Simulation summary

crystal	space group	theory	result
V12Ga3Si	#47	r2SCAN	main component Vzz of the EFG tensor at Si -0.80 ×10²¹ V/m²; EFG asymmetry parameter η at the Si site 0.73
CsLi2TlBr6	#1	r2SCAN+rVV10	main component Vzz of the EFG tensor at Cs 6.41 ×10²¹ V/m²; EFG asymmetry parameter η at the Cs site 0.18; magnitude of CQ(Cs) 0.532 MHz; frequency of the uppermost Cs NQR line 0.114 MHz; main component Vzz of the EFG tensor at Tl -7.27 ×10²¹ V/m²; EFG asymmetry parameter η at the Tl site 0.79